DFT results

Compound & Symmetry & System & Method & Result \\
\hline
AsAuCuO4 & #82 & - & DFT (r2SCAN) & volume 13.1 Å³ per atom \\
MgScNO & P4/mmm & -2.4% uniaxial strain along [001] & WC & energy relative to the unstrained cell 6.176 meV/atom; uniaxial stress, positive in tension -8.132 GPa \\
MgFe2SnO6 & R3 & - & r2SCAN+U & elastic constant (C11) 328 GPa; elastic constant (C12) 148 GPa; elastic constant (C13) 115 GPa; elastic constant (C33) 286 GPa; elastic constant (C44) 83.5 GPa; elastic constant (C14) 12.8 GPa \\
K3O8RbSe2 & #164 & - & hybrid DFT (HSE06) & calculated least direct gap 5.77 eV; calculated band gap with spin-orbit coupling 5.77 eV \\
Mn3Fe & Immm & - & DFT (r2SCAN) & shear modulus 76.6 GPa; Young's modulus 180 GPa; Poisson ratio 0.17; density 7.28 g/cm³; hydrostatic bulk modulus 90.2 GPa; universal anisotropy index 1.6 \\
CdMgSSe & #156 & - & DFT (r2SCAN) & lowest optical phonon at the zone centre (negative if imaginary) 25.85 cm⁻¹; mean electronic relative permittivity 4.839; long-wavelength refractive index (mean over directions) 2.200 \\
Ni9Sc2Sn & #123 & - & DFT (r2SCAN) & elastic constant (C11) 247 GPa; elastic constant (C12) 127 GPa; elastic constant (C13) 135 GPa; elastic constant (C33) 237 GPa; elastic constant (C44) 106 GPa; elastic constant (C66) 102 GPa \\
GaNi6Pr12 & #204 & - & DFT (r2SCAN) & density 6.88 g/cm³; energy above competing phases 1 meV/atom; states at Fermi level 0.84 per eV per atom \\